First-principles data

Within r2SCAN+D3(BJ), Mo2SSe2Te (Pm) (-2% equibiaxial strain in (001)) is found to have a lowest optical-branch frequency at the BZ center (negative for an imaginary mode) of 110.5 1/cm. Within HSE, RbCdYBr3Cl3 (P1) is found to have a calculated band gap of 4.8 eV. Within r2SCAN+rVV10, LiGaHfBr6 (P-31c) is found to have an electric field gradient Vzz at Li of 0.00 ×10²¹ V/m², an electric field gradient Vzz at Ga of -0.25 ×10²¹ V/m², an EFG asymmetry parameter η at the Ga site of 0.00, a Ga quadrupolar coupling constant CQ (absolute value) of 1.02 MHz, a highest Ga NQR frequency of 0.509 MHz and an electric field gradient Vzz at Hf of -0.38 ×10²¹ V/m². BeHgSe2 (I-42d) was studied in r²SCAN, where its first moment of the normalized mercury partial phonon density of states equals 62 1/cm, its first moment of the normalized beryllium partial phonon density of states equals 437 1/cm and its first moment of the normalized selenium partial phonon density of states equals 156 1/cm.